glaserite-type K3NaCr2O8, electrons
functional: HSE06+SOC
remark: The electrons are so heavy that they may hop rather than move in bands, which the calculation assumes
Seebeck coefficient S at T = 600 K and doping concentration 1e+18 cm⁻³: -818 μV K⁻¹
Seebeck coefficient S at T = 600 K and doping concentration 1e+19 cm⁻³: -620 μV K⁻¹
Seebeck coefficient S at T = 600 K and doping concentration 1e+20 cm⁻³: -421 μV K⁻¹
Seebeck coefficient S at T = 600 K and doping concentration 1e+21 cm⁻³: -223 μV K⁻¹

ScAuSi [P-6m2], electrons
functional: HSE06+SOC
Seebeck coefficient S at T = 600 K and doping concentration 1e+18 cm⁻³: -3 μV K⁻¹
Seebeck coefficient S at T = 600 K and doping concentration 1e+19 cm⁻³: -4 μV K⁻¹
Seebeck coefficient S at T = 600 K and doping concentration 1e+20 cm⁻³: -8 μV K⁻¹
Seebeck coefficient S at T = 600 K and doping concentration 1e+21 cm⁻³: -37 μV K⁻¹

CdAsP [I212121], holes
functional: HSE06+SOC
Seebeck coefficient S at T = 600 K and doping concentration 1e+18 cm⁻³: 605 μV K⁻¹
Seebeck coefficient S at T = 600 K and doping concentration 1e+19 cm⁻³: 408 μV K⁻¹
Seebeck coefficient S at T = 600 K and doping concentration 1e+20 cm⁻³: 217 μV K⁻¹
Seebeck coefficient S at T = 600 K and doping concentration 1e+21 cm⁻³: 67 μV K⁻¹

Ca3MoO6 [C2/m], electrons
functional: r2SCAN+SOC
Seebeck coefficient S at T = 600 K and doping concentration 1e+18 cm⁻³: -708 μV K⁻¹
Seebeck coefficient S at T = 600 K and doping concentration 1e+19 cm⁻³: -510 μV K⁻¹
Seebeck coefficient S at T = 600 K and doping concentration 1e+20 cm⁻³: -317 μV K⁻¹
Seebeck coefficient S at T = 600 K and doping concentration 1e+21 cm⁻³: -149 μV K⁻¹

bromine nitrate [P212121], electrons
functional: r2SCAN+SOC
Seebeck coefficient S at T = 600 K and doping concentration 1e+18 cm⁻³: -740 μV K⁻¹
Seebeck coefficient S at T = 600 K and doping concentration 1e+19 cm⁻³: -542 μV K⁻¹
Seebeck coefficient S at T = 600 K and doping concentration 1e+20 cm⁻³: -345 μV K⁻¹
Seebeck coefficient S at T = 600 K and doping concentration 1e+21 cm⁻³: -162 μV K⁻¹

CsBaPS4 [Pnma], electrons
functional: r2SCAN+SOC
Seebeck coefficient S at T = 600 K and doping concentration 1e+18 cm⁻³: -537 μV K⁻¹
Seebeck coefficient S at T = 600 K and doping concentration 1e+19 cm⁻³: -340 μV K⁻¹
Seebeck coefficient S at T = 600 K and doping concentration 1e+20 cm⁻³: -158 μV K⁻¹
Seebeck coefficient S at T = 600 K and doping concentration 1e+21 cm⁻³: -49 μV K⁻¹

Te2SeO7 [Pmn21], electrons
functional: r2SCAN+SOC
Seebeck coefficient S at T = 600 K and doping concentration 1e+18 cm⁻³: -740 μV K⁻¹
Seebeck coefficient S at T = 600 K and doping concentration 1e+19 cm⁻³: -542 μV K⁻¹
Seebeck coefficient S at T = 600 K and doping concentration 1e+20 cm⁻³: -345 μV K⁻¹
Seebeck coefficient S at T = 600 K and doping concentration 1e+21 cm⁻³: -155 μV K⁻¹

Sc2TiO5 [Cmc21], electrons
functional: r2SCAN+SOC
Seebeck coefficient S at T = 600 K and doping concentration 1e+18 cm⁻³: -787 μV K⁻¹
Seebeck coefficient S at T = 600 K and doping concentration 1e+19 cm⁻³: -589 μV K⁻¹
Seebeck coefficient S at T = 600 K and doping concentration 1e+20 cm⁻³: -391 μV K⁻¹
Seebeck coefficient S at T = 600 K and doping concentration 1e+21 cm⁻³: -193 μV K⁻¹

zinc tin arsenide [P-4m2], electrons
functional: HSE06+SOC
Seebeck coefficient S at T = 600 K and doping concentration 1e+18 cm⁻³: -328 μV K⁻¹
Seebeck coefficient S at T = 600 K and doping concentration 1e+19 cm⁻³: -188 μV K⁻¹
Seebeck coefficient S at T = 600 K and doping concentration 1e+20 cm⁻³: -80 μV K⁻¹

Tc2P3 [C2/m], electrons
functional: HSE06+SOC
Seebeck coefficient S at T = 600 K and doping concentration 1e+18 cm⁻³: 4 μV K⁻¹
Seebeck coefficient S at T = 600 K and doping concentration 1e+19 cm⁻³: 4 μV K⁻¹
Seebeck coefficient S at T = 600 K and doping concentration 1e+20 cm⁻³: 4 μV K⁻¹
Seebeck coefficient S at T = 600 K and doping concentration 1e+21 cm⁻³: 3 μV K⁻¹

Sr3PN [Pm-3m], holes
functional: HSE06+SOC
Seebeck coefficient S at T = 600 K and doping concentration 1e+18 cm⁻³: 582 μV K⁻¹
Seebeck coefficient S at T = 600 K and doping concentration 1e+19 cm⁻³: 385 μV K⁻¹
Seebeck coefficient S at T = 600 K and doping concentration 1e+20 cm⁻³: 199 μV K⁻¹
Seebeck coefficient S at T = 600 K and doping concentration 1e+21 cm⁻³: 73 μV K⁻¹

thorium pyrophosphate [Pa-3], electrons
functional: HSE06+SOC
Seebeck coefficient S at T = 600 K and doping concentration 1e+18 cm⁻³: -495 μV K⁻¹
Seebeck coefficient S at T = 600 K and doping concentration 1e+19 cm⁻³: -299 μV K⁻¹
Seebeck coefficient S at T = 600 K and doping concentration 1e+20 cm⁻³: -120 μV K⁻¹

caesium hexafluorotitanate [Fm-3m], electrons
functional: r2SCAN+SOC
remark: The electrons are so heavy that they may hop rather than move in bands, which the calculation assumes
Seebeck coefficient S at T = 600 K and doping concentration 1e+18 cm⁻³: -869 μV K⁻¹
Seebeck coefficient S at T = 600 K and doping concentration 1e+19 cm⁻³: -670 μV K⁻¹
Seebeck coefficient S at T = 600 K and doping concentration 1e+20 cm⁻³: -472 μV K⁻¹
Seebeck coefficient S at T = 600 K and doping concentration 1e+21 cm⁻³: -271 μV K⁻¹

CaCuAs [P63/mmc], holes
functional: r2SCAN+SOC
remark: The undoped crystal's own electrons and holes change the coefficient by 10 μV/K or more up to 10¹⁹ per cm³ at 300 K, up to 10¹⁹ at 600 K and up to 10²⁰ at 900 K, and the second set's often at heavier doping and lower temperature too. Those values hang on the gap, and on giving electrons and holes the same relaxation time. r2SCAN usually makes a gap too narrow. HSE06 gives these bands a gap of 0.48 eV
Seebeck coefficient S at T = 600 K and doping concentration 1e+18 cm⁻³: 60 μV K⁻¹
Seebeck coefficient S at T = 600 K and doping concentration 1e+19 cm⁻³: 87 μV K⁻¹
Seebeck coefficient S at T = 600 K and doping concentration 1e+20 cm⁻³: 104 μV K⁻¹

ZrSn2Se4 [Pbam], electrons
functional: HSE06+SOC
Seebeck coefficient S at T = 600 K and doping concentration 1e+18 cm⁻³: -668 μV K⁻¹
Seebeck coefficient S at T = 600 K and doping concentration 1e+19 cm⁻³: -470 μV K⁻¹
Seebeck coefficient S at T = 600 K and doping concentration 1e+20 cm⁻³: -271 μV K⁻¹
Seebeck coefficient S at T = 600 K and doping concentration 1e+21 cm⁻³: -74 μV K⁻¹

Sb4O5Cl2 [P21/c], holes
functional: HSE06+SOC
Seebeck coefficient S at T = 600 K and doping concentration 1e+18 cm⁻³: 515 μV K⁻¹
Seebeck coefficient S at T = 600 K and doping concentration 1e+19 cm⁻³: 320 μV K⁻¹
Seebeck coefficient S at T = 600 K and doping concentration 1e+20 cm⁻³: 146 μV K⁻¹
Seebeck coefficient S at T = 600 K and doping concentration 1e+21 cm⁻³: 79 μV K⁻¹